DFT results

ScTiSi (P4/nmm) was studied in DFT (PBEsol), where its enthalpy of formation equals -0.73 eV per atom.
sodium tellurite (Na2TeO3) (P-3) was studied in DFT (r2SCAN), where its enthalpy of formation equals -1.58 eV per atom. Experiment gives Na2TeO3 (P21/c) a formation enthalpy of -1003 kJ/mol.
Within DFT (r2SCAN), Cu2ErP2 (P-3m1) is found to have a theoretical density of 7.18 g cm⁻³, a formation energy ΔE_cp relative to the most competing phases of -17 meV/atom and a D(E_F) of 0.44 per eV per atom.
Within DFT (PBE), a sheet of Bi2Se2Te (two layers, turned 180°, Se over Te) is found to have a calculated smallest direct gap of 0.863 eV.